DFT results

- CuPt-ordered InGaP<sub>2</sub> in No. 160, P antisite on the In site: DD-RSH-CAM (remark: further charges may be stable) ε(+1/+2) − E<sub>v</sub> 0.79 eV, E<sub>c</sub> − ε(+1/+2) 0.77 eV, ε(0/+1) − E<sub>v</sub> 1.04 eV, E<sub>c</sub> − ε(0/+1) 0.53 eV
- amorphous Ta<sub>2</sub>O<sub>5</sub>, Re on the Ta site, mean of the individual site values: r2SCAN (remark: the same calculation in HSE06 failed its lab check; a learned potential made the glass) ε(+1/+2) − E<sub>v</sub> 1.85 eV, ε(0/+1) − E<sub>v</sub> 2.29 eV, ε(-1/0) − E<sub>v</sub> 2.95 eV, ε(-2/-1) − E<sub>v</sub> 3.54 eV, ε(0/+2) − E<sub>v</sub> 2.07 eV
- CuGa<sub>3</sub>As<sub>2</sub>Se<sub>2</sub> in No. 115, Se antisite on the As site: r²SCAN with HSE06 band edges ε(0/+1) − E<sub>v</sub> 0.96 eV, E<sub>c</sub> − ε(0/+1) 0.01 eV
- alpha-alumina in No. 167, complex formed by Ca on the Al site and an Al-site vacancy: r2SCAN (remark: Ca_Al–v_Al(-1) can rearrange into a lower defect; Ca_Al–v_Al can rearrange into a lower defect) ε(-2/-1) − E<sub>v</sub> 1.09 eV
- RbCdCl3 in Pnma, Rb on Cd's site: r²SCAN+rVV10 with HSE06 band edges (remark: further charges may be stable) ε(-1/0) − E<sub>v</sub> 1.78 eV, E<sub>c</sub> − ε(-1/0) 3.33 eV
- scandium indium telluride (ScInTe<sub>3</sub>) in No. 36, Mg on the Sc site: DD-RSH-CAM ε(-1/0) − E<sub>v</sub> 0.03 eV, E<sub>c</sub> − ε(-1/0) 1.30 eV
- baddeleyite-type hafnium oxide, complex formed by La on the Hf site and Li in an interstitial position: HSE06 (remark: some electrons of La_Hf–Li_i(-1) may be the host's own; some electrons of La_Hf–Li_i(-2) may be the host's own) ε(-2/-1) − E<sub>v</sub> 5.60 eV, E<sub>c</sub> − ε(-2/-1) 0.09 eV
- lithium dysprosium antimonide (Li<sub>3</sub>DySb<sub>2</sub>) in No. 164, H in an interstitial position: HSE06 (remark: 4f levels left out) ε(-1/0) − E<sub>v</sub> 0.00 eV, E<sub>c</sub> − ε(-1/0) 0.12 eV